We ran r2SCAN on Ca1 Nb1 O3 (#74) and found that its unit-cell volume is 246.9 Å³, its number of formula units Z is 4 and its volume per atom is 12.34 Å³.
We ran rVV10 on Te5 Tl2 (#15) and found that its unit-cell volume (84 atoms) is 3083 Å³.
We ran PET-OMat-S (machine-learned potential) on Lu2 S2 Te1 (#164) and found that its unit-cell volume (Z = 1) is 126.6 Å³.
We ran r2SCAN on Ag5 Cu1 Sn6 (#164) and found that its unit-cell volume is 268.2 Å³ and its number of formula units Z is 1.
When SnGeSe4 (C2/m) is calculated with r2SCAN+D3(BJ), the unit-cell volume is 295.3 Å³ and the number of formula units Z is 2.
We ran r2SCAN+D3 on Fe2 Ta1 (#194) and found that its unit-cell volume is 159.8 Å³ and its number of atoms in the cell is 12.
We ran r2SCAN on Cr1 In1 S3 (#161) and found that its unit-cell volume (hexagonal axes, Z = 6) is 584.7 Å³.
When Ga1 Ir4 Sr2 Zr2 (#12) is calculated with optB88-vdW, the unit-cell volume is 379.0 Å³ and the number of formula units Z is 2.
We ran PBEsol on HfZr3O8 (C222) and found that its unit-cell volume is 338.5 Å³ and its number of formula units Z is 2.
We ran r2SCAN on Ge1 In1 La2 (#38) and found that its unit-cell volume is 240.1 Å³, its number of formula units Z is 2 and its volume per atom is 30.01 Å³.
We ran PBEsol on Hf2 P4 Pd4 Ti1 (#6) and found that its unit-cell volume (Z = 1) is 172.6 Å³.
We ran PET-OMat-S (machine-learned potential) on Hf1 N4 Zr3 (#221) and found that its unit-cell volume is 96.08 Å³ and its number of formula units Z is 1.
We ran PBE on Ir1 Ni1 Si2 (#25) and found that its unit-cell volume is 51.17 Å³ and its number of formula units Z is 1.
We ran r2SCAN on Ge2 Si2 Ti3 W1 (#47) and found that its unit-cell volume is 120.9 Å³ and its number of formula units Z is 1.
When Ac2 Hf1 N2 Se2 (#139) is calculated with r2SCAN, the unit-cell volume is 300.4 Å³, the number of atoms in the cell is 14 and the volume per atom is 21.46 Å³.
We ran SevenNet-0 (machine-learned potential) on HfCuZn (P-62m) and found that its unit-cell volume is 144.4 Å³ and its number of atoms in the cell is 9.
When As1 Be3 Eu3 P2 (#189) is calculated with r2SCAN, the unit-cell volume is 166.3 Å³ and the number of atoms in the cell is 9.
When N6 Si1 W5 (#156) is calculated with HSE06, the unit-cell volume (Z = 1) is 133.4 Å³ and the volume per atom is 11.12 Å³.
When C18 In1 Si17 Ta36 (#160) is calculated with r2SCAN, the unit-cell volume (hexagonal axes, Z = 3) is 2985 Å³.
We ran r2SCAN on hexagonal MnPtGa and found that its unit-cell volume (6 atoms) is 90.54 Å³ and its volume per atom is 15.09 Å³.
We ran r2SCAN on Ba2 Be1 O5 Sr2 (#11) and found that its unit-cell volume (Z = 2) is 357.0 Å³.
When LuSbSe (I4/mmm) is calculated with r2SCAN-L, the unit-cell volume (Z = 4) is 294.2 Å³.
When Ca2Ru2Al2B (P4/mmm) is calculated with r2SCAN, the unit-cell volume is 276.4 Å³ and the number of atoms in the cell is 14.
We ran r2SCAN on Ga1 Lu1 O3 (#148) and found that its unit-cell volume (hexagonal axes, Z = 6) is 345.3 Å³ and its volume per atom is 11.51 Å³.
We ran PET-OMAD-S (machine-learned potential) on Hf3 Si3 Ti2 (#193) and found that its unit-cell volume (16 atoms) is 266.6 Å³.
We ran PBE on In8N2SbPAs4 (P1) and found that its unit-cell volume is 426.2 Å³ and its number of atoms in the cell is 16.
We ran r2SCAN on 6R-calcium digermanide and found that its unit-cell volume (hexagonal axes) is 420.8 Å³, its number of formula units Z is 6 and its volume per atom is 23.38 Å³.
When Ag3 Ga3 Ta1 Y1 (#115) is calculated with r2SCAN, the unit-cell volume is 147.2 Å³ and the number of atoms in the cell is 8.
When Au3 Mg2 Sc2 (#166) is calculated with r2SCAN, the unit-cell volume (hexagonal axes, 21 atoms) is 429.4 Å³.
When LiAgPb2I6 (R3) is calculated with MACE-MPA-0 (machine-learned potential), the unit-cell volume (hexagonal axes, 30 atoms) is 1178 Å³ and the volume per atom is 39.28 Å³.
We ran r2SCAN on normal spinel magnesium thioindate and found that its unit-cell volume (Z = 8) is 1260 Å³.
When Mg2VO3 (Immm) is calculated with PBEsol, the unit-cell volume is 112.1 Å³, the number of formula units Z is 2 and the volume per atom is 9.346 Å³.